Computed values

Calculations on tetragonal Ga$_3$VMn$_2$ [P4/mmm] with PET-OMat-S (machine-learned potential) yield a cell volume V (Z = 1) of 81.80 Å³.

Calculations on α-manganese arsenide with BEEF-vdW yield a conventional cell volume of 68.24 Å³ and a number of atoms in the cell of 4.

Calculations on monoclinic AlB$_3$N$_3$P [Cm] with vdW-DF-C09 yield a volume of the conventional unit cell (16 atoms) of 173.3 Å³ and a volume per atom of 10.83 Å³.

Calculations on Sb2Al2N3P [P3m1] with r²SCAN yield a conventional cell volume of 123.7 Å³ and a number of formula units Z of 1.

With r²SCAN, we obtain for tetragonal Co$_8$Ru$_4$W$_2$NbTa [I4mm] a cell volume V (32 atoms) of 400.1 Å³.

With LDA, we obtain for cubic Al$_2$Ni [Fm$\bar{3}$m] a cell volume V of 174.2 Å³ and a number of atoms in the cell of 12.

Calculations on trigonal In$_3$Ni$_2$Co [P$\bar{3}$m1] with rVV10 yield a conventional cell volume (6 atoms) of 95.16 Å³.

With GGA-PBEsol, we obtain for cubic Co$_4$MgCa [F$\bar{4}$3m] a unit-cell volume of 332.8 Å³ and a number of formula units Z of 4.